Calculated properties

Compound & Symmetry & System & Functional & Outward relaxation of surface O atoms relative to the slab center [Å] \\
\hline
NbO(PO4) & P4/n & (001) surface, ending in O (out of NbO) over Nb (out of NbO) and 4 O & r2SCAN meta-GGA & 0.14 \\